Compound  Symmetry  Theory  Result  measured
LiInSiO4 olivine  -  r²SCAN+rVV10  mass per unit volume 4.65 g/cc; signed distance to the hull of all other phases (positive above) -11 meV atom⁻¹; cohesive energy 5.47 eV atom⁻¹  -
CuBrCl  Cmc21  r²SCAN+D4  mass per unit volume 4.18 g/cc; signed distance to the hull of all other phases (positive above) 2 meV atom⁻¹  -
MgO3(O2)  No. 25  r²SCAN  mass per unit volume 2.20 g/cc; signed distance to the hull of all other phases (positive above) 390 meV atom⁻¹; cohesive energy 3.27 eV atom⁻¹; density of states at the Fermi level 0.11 per eV per atom  -
PtCu2Au7AlO2  No. 156  r²SCAN+rVV10  mass per unit volume 15.60 g/cc; signed distance to the hull of all other phases (positive above) 41 meV atom⁻¹; cohesive energy 4.59 eV atom⁻¹; density of states at the Fermi level 0.24 per eV per atom  -
K2NbVCl6  No. 12  r²SCAN+U+rVV10  mass per unit volume 2.90 g/cc; signed distance to the hull of all other phases (positive above) 98 meV atom⁻¹  -
TlCuZnS2  No. 119  r²SCAN  mass per unit volume 6.52 g/cc; cohesive energy 3.21 eV atom⁻¹  -
Cs2CuO2  Immm  r²SCAN  mass per unit volume 6.07 g/cc; cohesive energy 3.14 eV atom⁻¹  -
LuMg2TaN4  No. 13  r²SCAN  mass per unit volume 8.56 g/cc; cohesive energy 5.84 eV atom⁻¹  -
YHf3N4  No. 194  r²SCAN  mass per unit volume 11.56 g/cc; signed distance to the hull of all other phases (positive above) 17 meV atom⁻¹; cohesive energy 7.23 eV atom⁻¹; density of states at the Fermi level 0.24 per eV per atom  -
K4CdZnS4  Pccm  r²SCAN+rVV10  mass per unit volume 2.85 g/cc; signed distance to the hull of all other phases (positive above) 5 meV atom⁻¹; cohesive energy 3.12 eV atom⁻¹  -
La2CCl  R-3m  GGA-PBE  mass per unit volume 5.68 g/cc; signed distance to the hull of all other phases (positive above) -6 meV atom⁻¹; cohesive energy 5.48 eV atom⁻¹; density of states at the Fermi level 0.44 per eV per atom  -
ScCu2InO4  No. 12  GGA-PBEsol  mass per unit volume 5.521 g/cc; avg. NN distance rNN 1.901 Å; a-axis length 11.59 Å; unit-cell edge length b 3.257 Å; unit-cell edge length c 5.670 Å; interaxial angle β in the conventional cell 99.57 °  -
ScNiH4  No. 123  r²SCAN  mass per unit volume 4.15 g/cc; cohesive energy 3.24 eV atom⁻¹; density of states at the Fermi level 0.32 per eV per atom  -
Co2MnFe2TiO8  No. 12  r²SCAN+U  mass per unit volume 4.95 g/cc; signed distance to the hull of all other phases (positive above) 41 meV atom⁻¹  -
K2Hf(BO3)2  No. 11  r²SCAN  mass per unit volume 4.11 g/cc; signed distance to the hull of all other phases (positive above) 39 meV atom⁻¹; cohesive energy 6.24 eV atom⁻¹  -
AsSeI  No. 12  r²SCAN+rVV10  mass per unit volume 5.34 g/cc; signed distance to the hull of all other phases (positive above) 6 meV atom⁻¹; cohesive energy 2.58 eV atom⁻¹  -
Ca3Ni4Ga4  No. 217  r²SCAN  mass per unit volume 5.35 g/cc; cohesive energy 3.80 eV atom⁻¹; density of states at the Fermi level 0.40 per eV per atom  -
Tl4SiS4  No. 9  r²SCAN+rVV10  mass per unit volume 6.67 g/cc; signed distance to the hull of all other phases (positive above) -26 meV atom⁻¹; cohesive energy 3.57 eV atom⁻¹  Tl4SiS4 (monoclinic): density = 6.59 g/cm³ (calculated from lattice parameters, X-ray)
KSnBO3  No. 164  r²SCAN  mass per unit volume 3.84 g/cc; signed distance to the hull of all other phases (positive above) 8 meV atom⁻¹; cohesive energy 5.24 eV atom⁻¹  -
IrTeBr  C2/m  r²SCAN+rVV10  mass per unit volume 8.53 g/cc; signed distance to the hull of all other phases (positive above) 45 meV atom⁻¹; cohesive energy 4.16 eV atom⁻¹  -
Cs2BeMn2Se4  No. 134  r²SCAN+rVV10  mass per unit volume 4.60 g/cc; signed distance to the hull of all other phases (positive above) 32 meV atom⁻¹; cohesive energy 3.75 eV atom⁻¹  -
KCo2Sb2  No. 139  r²SCAN  mass per unit volume 5.50 g/cc; signed distance to the hull of all other phases (positive above) 166 meV atom⁻¹; cohesive energy 3.18 eV atom⁻¹; density of states at the Fermi level 0.38 per eV per atom  -
Rb2Co2O5  Fdd2  r²SCAN+U  mass per unit volume 3.82 g/cc  -
WMoRe2B2  No. 42  r²SCAN  mass per unit volume 15.79 g/cc; cohesive energy 7.12 eV atom⁻¹; density of states at the Fermi level 0.57 per eV per atom  -
Ba2Ru2HgAs2  No. 139  r²SCAN+rVV10  mass per unit volume 7.85 g/cc; signed distance to the hull of all other phases (positive above) 36 meV atom⁻¹; cohesive energy 4.30 eV atom⁻¹; density of states at the Fermi level 0.50 per eV per atom  -
BaAlGeBi  No. 139  r²SCAN  mass per unit volume 6.31 g/cc; signed distance to the hull of all other phases (positive above) 36 meV atom⁻¹; cohesive energy 3.52 eV atom⁻¹; density of states at the Fermi level 0.20 per eV per atom  -
GaInO3  R32  r²SCAN  mass per unit volume 6.884 g/cc; avg. NN distance rNN 2.031 Å; a-axis length 5.280 Å; unit-cell edge length c 13.94 Å; mean In–neighbor distance (6 nearest neighbors) 2.184 Å  -
ZrGeSi  No. 63  r²SCAN  mass per unit volume 6.06 g/cc; signed distance to the hull of all other phases (positive above) 6 meV atom⁻¹; cohesive energy 5.39 eV atom⁻¹; density of states at the Fermi level 0.20 per eV per atom  -
Bi2CoMnO6  No. 146  r²SCAN+U  mass per unit volume 8.65 g/cc; signed distance to the hull of all other phases (positive above) 20 meV atom⁻¹  -
Tl3Ag5Te4  No. 6  GGA-PBE  mass per unit volume 7.76 g/cc; signed distance to the hull of all other phases (positive above) 26 meV atom⁻¹; cohesive energy 2.51 eV atom⁻¹  -
C4N4S4  No. 2  r²SCAN+D4  mass per unit volume 2.25 g/cc; density of states at the Fermi level 0.296 per eV per atom  -
YNiC2  Amm2  r²SCAN  mass per unit volume 5.88 g/cc; signed distance to the hull of all other phases (positive above) -67 meV atom⁻¹; cohesive energy 6.44 eV atom⁻¹; density of states at the Fermi level 0.27 per eV per atom  -